DFT results

The (110) surface of Sn4BiTe5 (space group I4/m) (14.1 Å film) was studied in DFT-r2SCAN, where its surface energy equals 0.24 J/m^2.
Within DFT-r2SCAN, Sc2WN4 (space group Fddd) is found to have a formation energy of -1.33 eV/atom.
SrPdCl6 (space group R-3m) was studied in r2SCAN+rVV10, where its shear modulus equals 8.2 GPa, its Young's modulus equals 22.1 GPa, its ν equals 0.34, its density equals 3.42 g/cm3, its bulk modulus equals 15.5 GPa and its Ranganathan–Ostoja-Starzewski anisotropy index equals 35.
Y3Mg3NiPt2 (space group P-62m) was studied in DFT-r2SCAN, where its spectral width of the indefinite-permittivity range equals 0.00 eV and its average interband ε₂ between 800 and 2500 nm equals 40.
Within r2SCAN+rVV10, Co2SeS3 (space group P-3m1) is found to have a formation energy of -0.35 eV/atom.
Ag2PdO3 (space group Cm) was studied in DFT-r2SCAN, where its formation energy equals -0.32 eV/atom.
Within DFT-r2SCAN, Ca2AgAu (space group Pmc2_1) is found to have a Bader partial charge averaged over Ca sites of 1.37 e, a Bader partial charge averaged over Ag sites of -1.17 e and a Bader partial charge averaged over Au sites of -1.57 e.
Within RPA@r2SCAN, Au2As (space group Fm-3m) is found to have a formation energy of 0.28 eV/atom.
Within DFT-r2SCAN, Sr2HfNiO6 (space group P4/mmm) ((110) in-plane biaxial strain of -2.25%) (remark: doubtful: the average over energy may be far from the value at the Fermi level itself, and can even change the other way) is found to have a density of states within about 0.2 eV of the Fermi energy of 0.402 states/eV per atom.
Within SevenNet-0 (machine-learned potential), Nb3Rh2Pt (space group P4/mmm) is found to have a lowest ω_opt(Γ) (< 0 if imaginary) of 63.21 cm⁻¹.
Within TASK, Be5H2Se4 (space group I-4) is found to have a calculated band gap of 4.51 eV.
Within DFT-r2SCAN, CaSO3 (calcium sulfite) (space group P2_1/c) (evaluated at temperature T = 300 K) is found to have a phononic part of the thermal conductivity for heat flow along the crystallographic a axis of 2.4 W/m·K, a phonon thermal conductivity along b of 3.8 W/m·K and a lattice thermal conductivity along the c axis of 3.5 W/m·K.
Within r2SCAN+rVV10, the (001) surface plane of SrBi5O9 (space group P1) is found to have a surface energy of 0.19 J/m^2.
Within PBEsol+U, TiV2O4 (space group Fd-3m) is found to have a strongest IR peak position of 621 cm⁻¹, a maximum IR mode intensity of 4993 km/mol, a summed IR intensity ΣI_IR of 5610 km/mol and a frequency of the highest polar LO mode of 728 cm⁻¹.
Sr4IrIn (space group C2/c) was studied in DFT-r2SCAN, where its plasma frequency equals 2.06 eV, its RMS Fermi velocity equals 3.76 ×10⁵ m/s, its electrical resistivity times electron MFP equals 47.1 ×10⁻¹⁶ Ω m², its plasma frequency along the direction where it is lowest equals 1.70 eV, its ω_p,max equals 2.55 eV and its ρ_0λ along the best axis equals 33.1 ×10⁻¹⁶ Ω m².
ferroelectric tin thiohypodiphosphate was studied in r2SCANh, where its formation energy equals -0.42 eV/atom.